Calculated properties

## BaSr3Pt8 [R3m]
DFT (r2SCAN) results
free-carrier plasma energy without interband screening: 3.95 eV
ħω of the lowest plasmon: 23.38 eV
−Re(ε)/Im(ε) at a wavelength of 633 nm: 0.30
αs (opaque sample): 42 %
daylight transmittance of a 10 nm film: 24 %
spectral width of the hyperbolic regime: 0.00 eV

## monoclinic Cd4Zn2Se3STe2 [C2]
Stillinger-Weber (force field) results
average volume per atom: 27 Å³ per atom

## TiTc(110) (Pm-3m)/La2Zr2O7(110) (Fd-3m) stack
r2SCAN+rVV10 results
minimum atom–atom distance between film and substrate: 1.98 angstrom
interfacial dipole: 1.86 eV

## Pnna GeAsSe(001) on P21 HfZrO4(001) [ferroelectric hafnia (100)]
r2SCAN+rVV10 results
work of separation W_sep: 0.491 J m⁻²
minimum atom–atom distance between film and substrate: 2.94 angstrom
interfacial dipole: -0.872 eV

## hexagonal La3HfBi5 [P6_3/mcm]
r2SCAN+rVV10 results
imaginary dielectric function ε2 (interband only) at 3 eV: 16
imaginary dielectric function ε2 (interband only) at 5 eV: 9.8

## P63/mmc Zr(0001) on I-42d CaGeN2(001)
r2SCAN+rVV10 results
minimum atom–atom distance between film and substrate: 2.04 angstrom
interfacial dipole: 1.43 eV

## orthorhombic Tm3GeC [Cmcm]
DFT (r2SCAN) results
G: 58 GPa
modulus of elasticity: 143 GPa

## BiP3O9 [P21/c], holes
HSE06 + spin-orbit coupling results
300 K Seebeck coefficient when doped to 1e+18 carriers per cubic centimeter: 583 μV/K
300 K Seebeck coefficient when doped to 1e+19 carriers per cubic centimeter: 386 μV/K
300 K Seebeck coefficient when doped to 1e+20 carriers per cubic centimeter: 196 μV/K
300 K Seebeck coefficient when doped to 1e+21 carriers per cubic centimeter: 52 μV/K